First-principles data

monoclinic C13H18BrClO3 (No. 4) was studied in r2SCAN+rVV10, where its average C Bader charge equals 0.24 e, its average H Bader charge equals 0.05 e, its average O Bader charge equals -1.16 e, its average Br Bader charge equals -0.19 e and its average Cl Bader charge equals -0.33 e.
Within DFT-r2SCAN, monoclinic Ac1 Cr1 O1 Se2 (No. 12) is found to have an average Cr Bader charge of 1.37 e, an average Ac Bader charge of 2.14 e, an average O Bader charge of -1.39 e and an average Se Bader charge of -1.06 e.
triclinic Ti1 V4 W2 (No. 1) was studied in DFT-r2SCAN, where its average Ti Bader charge equals 0.98 e, its average V Bader charge equals 0.37 e and its average W Bader charge equals -1.23 e.
orthorhombic Fe3 Pt4 V1 (No. 51) was studied in DFT-r2SCAN, where its average V Bader charge equals 1.28 e, its average Fe Bader charge equals 0.73 e and its average Pt Bader charge equals -0.87 e.
Within DFT-r2SCAN, orthorhombic O13 Pb4 Ta2 Ti2 (No. 44) is found to have an average Pb Bader charge of 1.40 e, an average Ti Bader charge of 2.38 e, an average Ta Bader charge of 3.04 e and an average O Bader charge of -1.26 e.
Within DFT-r2SCAN, trigonal Hf1 P2 Ti1 (No. 164) is found to have an average Hf Bader charge of 1.76 e, an average Ti Bader charge of 1.52 e and an average P Bader charge of -1.64 e.
rhombohedral N4 Sc2 Y1 Zr1 (No. 160) was studied in DFT-r2SCAN, where its average Y Bader charge equals 1.85 e, its average Sc Bader charge equals 1.86 e, its average Zr Bader charge equals 2.13 e and its average N Bader charge equals -1.93 e.
orthorhombic Ag1 Se3 Y4 (No. 65) was studied in DFT-r2SCAN, where its average Ag Bader charge equals -1.97 e, its average Y Bader charge equals 1.70 e and its average Se Bader charge equals -1.62 e.
Within r2SCAN+rVV10, monoclinic C12H6CdF2N2O4 (No. 15) is found to have an average Cd Bader charge of 1.42 e, an average C Bader charge of 0.57 e, an average O Bader charge of -1.27 e, an average N Bader charge of -1.31 e, an average H Bader charge of 0.14 e and an average F Bader charge of -0.69 e.
Within DFT-r2SCAN, tetragonal Ir9 Ti1 V2 (No. 123) is found to have an average Ti Bader charge of 1.65 e, an average V Bader charge of 1.42 e and an average Ir Bader charge of -0.50 e.
orthorhombic As1 Cu3 O6 (No. 36) was studied in DFT-r2SCAN, where its average Cu Bader charge equals 1.28 e, its average As Bader charge equals 2.78 e and its average O Bader charge equals -1.10 e.
Within DFT-r2SCAN, monoclinic Ag3 Cl1 F4 (No. 9) is found to have an average Ag Bader charge of 1.04 e, an average Cl Bader charge of -0.44 e and an average F Bader charge of -0.67 e.
Within DFT-r2SCAN, orthorhombic Ba5 F2 N4 Zr1 (No. 38) is found to have an average Ba Bader charge of 1.38 e, an average Zr Bader charge of 2.16 e, an average N Bader charge of -1.83 e and an average F Bader charge of -0.88 e.
Within r2SCAN+rVV10, triclinic C15H14O4S (No. 2) is found to have an average C Bader charge of 0.09 e, an average H Bader charge of 0.08 e, an average O Bader charge of -1.28 e and an average S Bader charge of 2.62 e.
triclinic In1 O1 Y3 (No. 1) was studied in r2SCAN+rVV10, where its average Y Bader charge equals 1.23 e, its average In Bader charge equals -2.00 e and its average O Bader charge equals -1.53 e.
Within DFT-r2SCAN, tetragonal B1 C1 Ni1 Zr1 (No. 129) is found to have an average Zr Bader charge of 2.00 e, an average Ni Bader charge of -0.17 e, an average B Bader charge of 0.41 e and an average C Bader charge of -2.25 e.
cubic Be1 Co1 Ga1 Ti1 (No. 216) was studied in DFT-r2SCAN, where its average Ti Bader charge equals 1.21 e, its average Co Bader charge equals -1.24 e, its average Be Bader charge equals 0.94 e and its average Ga Bader charge equals -0.91 e.
Within r2SCAN+U, Mn3Nb6O11 (P-3m1) is found to have an average Mn Bader charge of 1.51 e, an average Nb Bader charge of 1.70 e and an average O Bader charge of -1.34 e.
RbTlSnS3 (Cmcm) was studied in r2SCAN+rVV10, where its average Rb Bader charge equals 0.82 e, its average Tl Bader charge equals 0.64 e, its average Sn Bader charge equals 1.54 e and its average S Bader charge equals -1.00 e.
cubic Ge1 Pd1 Sn1 (No. 216) was studied in DFT-r2SCAN, where its average Pd Bader charge equals -0.71 e, its average Sn Bader charge equals 0.62 e and its average Ge Bader charge equals 0.09 e.
orthorhombic Bi3 Ca1 La2 (No. 71) was studied in r2SCAN+rVV10, where its average Ca Bader charge equals 1.41 e, its average La Bader charge equals 1.53 e and its average Bi Bader charge equals -1.49 e.
tetragonal Ge2 Nb8 Pd1 Sb4 (No. 121) was studied in DFT-r2SCAN, where its average Nb Bader charge equals 0.74 e, its average Pd Bader charge equals -0.50 e, its average Ge Bader charge equals -1.06 e and its average Sb Bader charge equals -0.82 e.
La2Cu3InGe4 (P-4m2) was studied in DFT-r2SCAN, where its average La Bader charge equals 1.53 e, its average Cu Bader charge equals -0.23 e, its average In Bader charge equals 0.25 e and its average Ge Bader charge equals -0.65 e.
monoclinic Ba2 Bi1 Ga1 O1 (No. 11) was studied in r2SCAN+rVV10, where its average Ba Bader charge equals 1.34 e, its average Ga Bader charge equals 0.07 e, its average Bi Bader charge equals -1.35 e and its average O Bader charge equals -1.40 e.
Within DFT-r2SCAN, Na2Al2Si3O10·2H2O (Fdd2) is found to have an average Na Bader charge of 0.90 e, an average Al Bader charge of 2.58 e, an average H Bader charge of 0.62 e, an average Si Bader charge of 3.34 e and an average O Bader charge of -1.62 e.
Within DFT-r2SCAN, tetragonal Ni1 Pd6 Pt1 (No. 123) is found to have an average Ni Bader charge of 0.38 e, an average Pd Bader charge of -0.02 e and an average Pt Bader charge of -0.23 e.
Within DFT-r2SCAN, B1 NaF is found to have an average Na Bader charge of 0.89 e and an average F Bader charge of -0.89 e.
rhombohedral Ir2 La3 Rh7 (No. 166) was studied in DFT-r2SCAN, where its average La Bader charge equals 1.48 e, its average Rh Bader charge equals -0.51 e and its average Ir Bader charge equals -0.45 e.
orthorhombic Ga9 In2 Sr3 (No. 71) was studied in DFT-r2SCAN, where its average Sr Bader charge equals 1.33 e, its average In Bader charge equals -0.15 e and its average Ga Bader charge equals -0.41 e.
Within DFT-r2SCAN, orthorhombic B10 Ce2 Ni1 (No. 55) is found to have an average Ce Bader charge of 1.73 e, an average Ni Bader charge of -0.01 e and an average B Bader charge of -0.34 e.
C22H30O4S2Si2 (P-1) was studied in r2SCAN+rVV10, where its average Si Bader charge equals 2.96 e, its average C Bader charge equals -0.33 e, its average O Bader charge equals -1.38 e and its average S Bader charge equals 2.63 e.
Within DFT-r2SCAN, ZrMnFeP2 (I-4m2) is found to have an average Zr Bader charge of 1.72 e, an average Mn Bader charge of 0.19 e, an average Fe Bader charge of -0.04 e and an average P Bader charge of -0.94 e.